La3Y3Bi3Te2Se (Cm) | vdW-DF-cx | electronic DOS in a window of about ±0.4 eV centered on the Fermi energy: 0.467 states/eV per atom